Crystal  Space group  Case  Method  Remark  Result
La2Ni4GaSi3  P-4m2  -  r2SCAN meta-GGA  -  DOS within ~0.4 eV of E_F 0.664 states/eV per atom
CoPtNi3  R3m  -  EAM (force field)  -  Hill shear modulus 63.51 GPa; E_Hill 170.5 GPa; C11 285.7 GPa; C12 141.5 GPa; C13 119.1 GPa; C33 293.9 GPa
C₁₂H₂₁BrO₃  P1̄  -  HSE06 hybrid DFT  -  calculated E_gap 5.92 eV
AuScSe₂  R3̄m  -  r2SCAN+rVV10  -  electron mass m* in the basal (ab) plane 1.7 m_0; electron effective mass along c 0.13 m_0
Hf₃Ru₂Zn  P4/mmm  -  r2SCAN meta-GGA  -  shear modulus 91.6 GPa; Young's modulus of elasticity 234 GPa; Poisson's ratio 0.28; ρ 13 g/cm³; hydrostatic bulk modulus 173 GPa; universal anisotropy index A^U 0.11
SrLaCuTe₃  Cmcm  -  r2SCAN+rVV10  -  valence-band separation E_v1 − E_v2 0.00 eV
amorphous Al69Sr25Si6 oxide  -  -  a learned potential  -  mass density 3.261 g/cm³; total atom concentration 73.000 atoms/nm³; mean coordination of the cations 4.851
MnP-type IrSi  Pnma  dilute S solute  r2SCAN meta-GGA  -  ΔH_sol(S on Si site) 0.73 eV; Si-site substitutional solution enthalpy of S at solute saturation 1.43 eV; S_Si defect relaxation volume ΔV_rel 1.8 Å^3; S_Si–vacancy binding energy 0.52 eV
Pt2Ge3  Pnma  -  r2SCAN meta-GGA  -  bulk modulus K 134 GPa
SrAl₂TeO₆  C2/c  -  r2SCAN meta-GGA  -  bulk modulus K 76 GPa
CdBeS₂  P4̄m2  electrons in the conduction band  r2SCAN + spin-orbit coupling  -  thermoelectric power (TEP) at room temperature with doping of 1e+18 per cubic centimetre -319 μV K⁻¹; thermoelectric power (TEP) at room temperature with doping of 1e+19 per cubic centimetre -140 μV K⁻¹; thermoelectric power (TEP) at room temperature with doping of 1e+20 per cubic centimetre -38 μV K⁻¹
Pd₄Pt₅Cu₂  C2/m  -  r2SCAN meta-GGA  -  DOS at the Fermi level 1.18 per eV per atom
MnZn  P4/nmm  -  r2SCAN meta-GGA  -  Mn 3d electron count per atom (filled states) 5.7; normalized first moment of the occupied Mn 3d projected density of states about E_F -3.26 eV; Zn 3d electron count per atom (filled states) 10; normalized first moment of the occupied Zn 3d projected density of states about E_F -7.74 eV
La₄IrAu₂  C2/m  -  r2SCAN meta-GGA  metallic, and in good metals electrons carry most of the heat  Pugh's ratio B/G 3.20; longitudinal sound velocity 2.73 km/s; shear wave velocity 1.28 km/s; average sound velocity 1.44 km/s; Θ_D 137 K; minimum lattice thermal conductivity 0.30 W/(m K)
ITZO glass (Zn:In:Sn = 48:39:13)  -  -  r2SCAN+rVV10  a learned potential made the glass  phonon heat capacity C_v(100 K) in the harmonic approximation 0.190 J/(g K); phonon heat capacity C_v(150 K) in the harmonic approximation 0.272 J/(g K); phonon heat capacity C_v(200 K) in the harmonic approximation 0.334 J/(g K); phonon heat capacity C_v(250 K) in the harmonic approximation 0.378 J/(g K); phonon heat capacity C_v(300 K) in the harmonic approximation 0.410 J/(g K); phonon heat capacity C_v(400 K) in the harmonic approximation 0.449 J/(g K)
ordered Mg₀.₈Zn₀.₂Se  I4̄m2  -  mBJ  -  directional harmonic mean hole mass ⟨1/m_h*⟩⁻¹ 0.794 m_0
Sc₂SbSe  Pmmn  -  r2SCAN+D3(BJ)-ATM  -  formation enthalpy -1.50 eV per atom
CaPt₃As  I4mm  -  r2SCAN meta-GGA  -  EFG V_zz (Ca) 1.54 ×10²¹ V/m²; (V_xx − V_yy)/V_zz at the Ca site 0.00; absolute value of the nuclear quadrupole coupling constant of calcium 1.52 MHz; Ca NQR frequency ν_NQR (highest line) 0.325 MHz; EFG V_zz (As) -6.80 ×10²¹ V/m²; (V_xx − V_yy)/V_zz at the As site 0.00
GdV(PO₄)₂  C2  -  HSE06 hybrid DFT  -  calculated E_gap 3.48 eV
CdIn₄P₄S  R3m  electrons in the conduction band  HSE06 + spin-orbit coupling  -  maximum power factor per unit relaxation time (PF/τ) at room temperature 1.2 ×10¹⁰ W/(m K² s); maximum power factor per unit relaxation time (PF/τ) at 600 K 3.4 ×10¹⁰ W/(m K² s); maximum power factor per unit relaxation time (PF/τ) at 900 K 6.0 ×10¹⁰ W/(m K² s)
ordered AgIn₀.₅Ga₁.₅  R3̄m  -  r2SCAN meta-GGA  -  reflectivity (450 nm) 84 %; reflectivity (550 nm) 83 %; reflectivity (633 nm) 83 %; reflectivity (650 nm) 84 %
LiAgZnF₄  Imma  -  r2SCAN meta-GGA  -  formation enthalpy -2.29 eV per atom
Hf₂Al  P6̄2m  -  HSE06 hybrid DFT  -  lowest optical-branch frequency at the BZ center (negative for an imaginary mode) 106.2 1/cm
Sr2AgO4  I4/mmm  -  HISS  -  volume 14.2 Å³ per atom